Computed values

According to r2SCAN+rVV10 with HSE06 band edges, a Se vacancy (V_Se) in BaIn2Se4 (space group Fddd, No. 70) (site 32h at 0.0 0.25 0.66, in the growth that favours it most) (remark: further charges may be stable) has a formation energy with the Fermi level at midgap of 1.40 eV.
At the DFT-r2SCAN level, RaTi(BO3)2 (space group R-3m, No. 166) shows a magnitude of the O quadrupole coupling constant of 3.74 MHz and a position of the highest-frequency peak in the oxygen NQR spectrum of 1.00 MHz.